Simulation summary

With DFT-LDA, we obtain for W₄SSe₇ in Cm a volume of the conventional unit cell of 463.5 Å³ and a number of atoms in the cell of 24.

With DFT (PBE), we obtain for WGaB in Cmcm a cell volume (12 atoms) of 142.2 Å³.

Calculations on Cs₂TaVBr₆ in P-3m1 with r2SCAN+U+rVV10 yield a unit cell volume (10 atoms) of 307.8 Å³.

With MS-B86bl, we obtain for Nb6RhNi in Pm-3 a conventional cell volume (8 atoms) of 132.5 Å³ and a volume per atom of 16.56 Å³.

Calculations on Pb2Bi23MnThTeSe18S3 in P1 with r2SCAN+rVV10 yield a unit-cell volume of 1491 Å³ and a number of formula units Z of 1.

Calculations on In₅P₄Sb in Imm2 with BLYP yield a unit-cell volume of 599.3 Å³ and a number of atoms in the cell of 20.

With r2SCAN+U, we obtain for Mg₂NiF₆ in P-31m a unit-cell volume (Z = 1) of 96.48 Å³ and a volume per atom of 10.72 Å³.

Calculations on Mg2MnAlO5 in Ima2 with PBE+U yield a unit cell volume of 379.8 Å³ and a number of formula units Z of 4.

With DFT-LDA, we obtain for AlCu in R-3m a cell volume V (hexagonal axes, Z = 3) of 77.57 Å³.

With MACE-MPA-0 (machine-learned potential), we obtain for HfNb₂CN₂ in I4mm a unit cell volume (Z = 2) of 136.4 Å³ and a volume per atom of 11.37 Å³.

Calculations on RbAgAu₂Te₂ in Cmme with r2SCAN+rVV10 yield a unit-cell volume of 718.8 Å³, a number of formula units Z of 4 and a volume per atom of 29.95 Å³.

Calculations on Nb₂Ru₃Al in Cmmm with HSE06 hybrid DFT yield a conventional cell volume of 176.9 Å³ and a number of formula units Z of 2.

With r2SCAN meta-GGA, we obtain for Na2PbSnCl6 in R3 a volume of the conventional unit cell (hexagonal axes, Z = 3) of 860.2 Å³.

Calculations on TiTa₃ in Cmcm with PET-OMat-S (machine-learned potential) yield a unit cell volume of 287.6 Å³, a number of atoms in the cell of 16 and a volume per atom of 17.97 Å³.

With r2SCAN+rVV10, we obtain for Pb₃Ga₂Cl₈ in C2/m a volume of the unit cell (Z = 2) of 821.1 Å³.

Calculations on Co₂ZrSnH₆ in Amm2 with PET-OMat-S (machine-learned potential) yield a unit-cell volume (20 atoms) of 174.5 Å³.

Calculations on Mg₃Zn₄Se₇ in R3 with HSE06 hybrid DFT yield a volume of the conventional unit cell (hexagonal axes, Z = 3) of 1030 Å³.

Calculations on Sr₂Pd₄ZnGa₃ in P-4m2 with r2SCAN meta-GGA yield a volume of the unit cell of 198.6 Å³ and a number of formula units Z of 1.

Calculations on rock-salt AgF with r2SCAN meta-GGA yield a conventional cell volume of 119.0 Å³ and a number of atoms in the cell of 8.

Calculations on ScGa₂ in P2₁/m with r2SCAN+D3(BJ) yield a unit-cell volume (6 atoms) of 107.5 Å³ and a volume per atom of 17.92 Å³.

With r2SCAN+D4, we obtain for delta-GaSe in P6₃mc a unit cell volume of 394.9 Å³ and a number of formula units Z of 8.

Calculations on MgHg₃Se₄ in R3m with DFT-LDA yield a volume of the unit cell (hexagonal axes) of 661.5 Å³ and a number of atoms in the cell of 24.

With DFT (PBE), we obtain for LuWO₄Cl in C2/m a unit cell volume of 487.5 Å³, a number of atoms in the cell of 28 and a volume per atom of 17.41 Å³.

Calculations on chalcopyrite CuAlSe₂ in I-42d with r2SCAN meta-GGA yield a cell volume of 345.6 Å³, a number of atoms in the cell of 16 and a volume per atom of 21.60 Å³.